Simulation summary

At the SCAN+rVV10 level, PtPbSeTe (Pmn21) shows a unit cell volume of 199.6 Å³ and a number of formula units Z of 2.
At the PBEsol level, hexagonal TaPbSe2 (No. 194) shows a unit cell volume (Z = 2) of 189.5 Å³.
At the MACE-MPA-0 (machine-learned potential) level, alpha-lithium metagallate shows a unit cell volume (hexagonal axes, Z = 3) of 109.0 Å³.
At the r2SCAN level, tetragonal ferrous telluride (No. 131) shows a volume of the conventional unit cell of 116.4 Å³ and a number of formula units Z of 2.
At the PBEsol level, MgZn2Te3 (Imm2) shows a unit cell volume of 356.0 Å³ and a number of atoms in the cell of 12.
At the PBEsol level, tetragonal TbPtAs (No. 131) shows a volume of the unit cell (6 atoms) of 132.0 Å³.
According to r2SCAN+rVV10, rhombohedral Bi2MgSe4 (No. 166) has a unit cell volume (hexagonal axes, Z = 3) of 560.1 Å³ and a volume per atom of 26.67 Å³.
At the r2SCAN level, rock-salt HfN (Fm-3m) shows a unit cell volume of 92.64 Å³, a number of formula units Z of 4 and a volume per atom of 11.58 Å³.